Computed values

When the actinium tin bromide AcSn2Br7 [P2_1/m] is calculated with r²SCAN+rVV10, the V/N is 31.9 Å^3/atom.